Computed values

compound  space group  method  remark  result
K3Ag6NbP2S12  I222  GGA-PBE  -  cell volume V 1159 Å³; number of atoms in the cell 48
NaUVO6  P21/c  r²SCAN  -  unit cell volume 520.2 Å³; number of formula units Z 4
Sr2TeI2  P-3m1  HSE06+D3  -  volume of the conventional unit cell (5 atoms) 215.7 Å³
Sr3Zn4Sn4  Immm  r²SCAN+rVV10  -  volume of the conventional unit cell (22 atoms) 572.0 Å³; volume per atom 26.00 Å³
B2 TiRu  Pm-3m  optB88-vdW  -  unit cell volume (2 atoms) 29.12 Å³
Ru3CoAl4  I4/mmm  MACE-MPA-0 (machine-learned potential)  -  unit-cell volume (16 atoms) 210.6 Å³; volume per atom 13.16 Å³
CdI2-type TiCl2  P-3m1  PET-OMATPES (a learned potential that was trained on r²SCAN), at its own relaxed structure and not DFT's  -  cell volume 68.52 Å³; number of atoms in the cell 3
RaSn2As2  R-3m  rev-vdW-DF2  -  cell volume V (hexagonal axes, 15 atoms) 462.3 Å³; volume per atom 30.82 Å³
C16H4F6N2S2  P-1  HSE06+D3  -  cell volume V (30 atoms) 365.3 Å³
ordered Cd0.5Mg0.5S0.5Te0.5  Pmm2  PET-OMAD-S+D3(BJ) (machine-learned potential)  -  unit-cell volume 109.2 Å³; number of atoms in the cell 4
SrCuSb  P-6m2  GGA-PBEsol  -  unit cell volume 76.44 Å³; number of atoms in the cell 3
InCr3Se3  P63/m  r²SCAN  -  unit cell volume 311.5 Å³; number of formula units Z 2
C4H10F4GeS2  P21/c  HSE06+D3  -  cell volume V (84 atoms) 856.6 Å³
InGaAs2  P4/mmm  r²SCAN  -  conventional cell volume 87.69 Å³; number of formula units Z 1; volume per atom 21.92 Å³
Li2CeN2  P-3m1  TM  -  unit cell volume 59.51 Å³; number of atoms in the cell 5; volume per atom 11.90 Å³
Sb2SiS3F4  P31m  r²SCAN+rVV10  -  unit cell volume 192.9 Å³; number of formula units Z 1
RhTe  P63/mmc  GGA-PBEsol  -  volume of the unit cell (Z = 2) 77.92 Å³
KAgF2  R-3m  r²SCAN  -  volume of the unit cell (hexagonal axes, Z = 3) 198.7 Å³
Si4Ge3C  P-43m  r²SCAN  -  unit cell volume 145.2 Å³; number of formula units Z 1; volume per atom 18.15 Å³
Zr4Cu3In  P4/mmm  GGA-PBEsol  -  unit-cell volume (8 atoms) 141.9 Å³; volume per atom 17.74 Å³
WC-type VC  -  HSE  -  unit cell volume 18.14 Å³; number of atoms in the cell 2
W6B3C  Amm2  r²SCAN+SOC  -  cell volume 228.6 Å³; number of formula units Z 2; volume per atom 11.43 Å³
Eu3S4  I-43d  HSE06+D3  -  unit cell volume (28 atoms) 595.3 Å³; volume per atom 21.26 Å³
LuYO2(O2)  Cm  HSE  -  unit cell volume (12 atoms) 150.1 Å³; volume per atom 12.51 Å³
GdTmAg2Te4  Cmm2  r²SCAN+rVV10  -  unit cell volume 465.0 Å³; number of atoms in the cell 16
BaCaP4O12  P21/c  r²SCAN  -  unit cell volume 1023 Å³; number of formula units Z 4
TiSe2  Pbcn  GFN1-xTB (tight binding)  doubtful: it relaxed to a cell whose proportions differ from the given one's by over 8%  unit-cell volume (12 atoms) 239.2 Å³
CSi3  P2/m  DFT-LDA  -  unit cell volume 115.6 Å³; number of formula units Z 2; volume per atom 14.45 Å³
WGe  P213  r²SCAN  -  unit cell volume 122.8 Å³; number of formula units Z 4
BaZrO3  I4/mcm  r²SCAN  -  volume of the conventional unit cell 297.3 Å³; number of formula units Z 4
Al3N2Sb  I-4m2  HISS  -  unit cell volume (Z = 2) 183.9 Å³; volume per atom 15.32 Å³
SrGaN  P4/nmm  mBEEF  -  unit cell volume 115.2 Å³; number of atoms in the cell 6